Computed values

Q: What does r2SCAN meta-GGA give for the potassium sodium zirconium fluoride KNaZrF6 [P4/nmm]?
A: The unit-cell volume (Z = 2) is 310.5 Å³.